DFT results

formula; symmetry; case; functional; remark; result
MnNb₂Ti; I4/mmm; -; r²SCAN; -; "states at the Fermi level per eV per atom of its element (Ti 3d) 0.66; states at the Fermi level per eV per atom of its element (Nb 4d) 0.72; states at the Fermi level per eV per atom of its element (Mn 3d) 0.48"
YScRuRh; P4mm; -; r²SCAN; -; "mean Bader basin volume (Y) 14.1 Å³; mean Bader basin volume (Sc) 10.3 Å³; mean Bader basin volume (Ru) 23.8 Å³; mean Bader basin volume (Rh) 23.8 Å³"
film of VPt₃ on InAlP₂ (001); -; -; r²SCAN; -; interface energy 0.38 J/m²
Ni₄Zr₃Sb₄; I-42m; -; derived from r2SCAN and from the RPA on the volume (on r2SCAN's orbitals); -; shrinkage by the RPA 0.4 %
BaGdCuO₅B; P4bm; -; r²SCAN; -; "nearest neighbours (B–O) 1.38 Å; nearest neighbours (Cu–O) 1.92 Å; nearest neighbours (Gd–O) 2.43 Å; nearest neighbours (Ba–O) 2.77 Å"
CaKP; P-62m; -; r²SCAN; -; "density 2.181 g/cm³; mean distance to the nearest neighbour 3.108 Å; lattice constant a 7.997 Å; lattice constant c 4.543 Å; mean distance from the K site to its 12 nearest neighbours 3.397 Å"
HfBaOS₂; P4/mmm; negative charge carriers (e⁻); HSE06 + spin-orbit coupling; -; "Seebeck coefficient at 600 K (doping 1e+18 per cm³) -481 μV/K; Seebeck coefficient at 600 K (doping 1e+19 per cm³) -286 μV/K; Seebeck coefficient at 600 K (doping 1e+20 per cm³) -117 μV/K"
VCu7; Fm-3m; -; MACE-MPA-0 (machine-learned potential); -; formation energy 0.15 eV/atom
Ba4PdI4; C2/m; -; r2SCAN+rVV10; metallic, and in good metals electrons carry most of the heat; "bulk over shear modulus 2.30; longitudinal sound speed 2.12 km/s; transverse sound speed 1.11 km/s; mean sound speed 1.24 km/s; Debye temperature 104 K; minimum lattice thermal conductivity 0.19 W/(m K)"
WKF₅; C2/c; -; HSE; -; sizes of the largest moments within atomic spheres (W) 0.89 μB
Ca4BiAsN; I4mm; -; r2SCAN+rVV10; -; "wavelength (dip in reflectance) 700 nm; reflectance (dip in reflectance) 3 %"
AuNaS₃; C2/c; -; r²SCAN; -; "energy above hull 80 meV/atom; cohesive energy 3.09 eV/atom; density 4.34 g/cm³; formation energy with spin-orbit coupling -0.415 eV/atom"